[DFT-r2SCAN] ScFe6P4 (#187): formation energy from the elements = -0.55 eV/atom
[vdW-DF-C09] BaAu2Ga2 (#139), uniaxially strained by +1.5% along [001]: density of states within about 0.2 eV of the Fermi energy = 0.577 states/eV per atom